DFT results

ordered Ta0.5Nb0.5Ge2 [F222, No. 22]; PET-MAD-S 1.6 (machine-learned potential); unit-cell volume 385.4 Å³; number of atoms in the cell 24